crystal & symmetry & case & functional & remark & result & observed \\
\hline
NiCu$_3$ & P4/mmm, tetragonal & - & EAM (force field) & - & energy relative to the I4/mmm structure 17.35 meV/atom & - \\
Pd$_3$P$_2$S$_8$ & P$\bar{3}$m1, trigonal & at 600 K & r2SCAN+rVV10 & - & frequency below which heat is carried (50%) 34 cm-1; frequency below which heat is carried (90%) 207 cm-1 & - \\
YBi3O6 & P1 & no spin & r²SCAN & - & density 7.76 g/cm³; cohesive energy 4.67 eV/atom & - \\
Ra$_2$CdRuO$_6$ & Fm$\bar{3}$m, cubic & - & r²SCAN & - & magnetic moment 0.00 μB per atom & - \\
Cu$_2$FeAsO$_6$ & P1, triclinic & - & r2SCAN+U & - & mean spins with what they induce (Fe) 5 μB & - \\
LaNiBN & P4/nmm, tetragonal & - & r²SCAN & - & rms displacement at 298 K (La, c) 0.082 Å; rms displacement at 298 K (La, perpendicular to c) 0.066 Å; rms displacement at 298 K (Ni, c) 0.072 Å; rms displacement at 298 K (Ni, perpendicular to c) 0.079 Å; rms displacement at 298 K (B, c) 0.092 Å; rms displacement at 298 K (B, perpendicular to c) 0.087 Å & - \\
monolayer TiS3 on Ag(100) & - & - & r2SCAN+rVV10 with HSE06 band edges & this method failed a lab check: a barrier's change between two contacts, against spectra & electron barrier 0.16 eV; hole barrier 0.955 eV & - \\
SrB$_4$O$_7$ & Pmn2$_1$, orthorhombic & - & revPBE & - & formation energy -2.44 eV per atom & formation enthalpy = -3332.6 kJ/mol (orthorhombic, 298 K) \\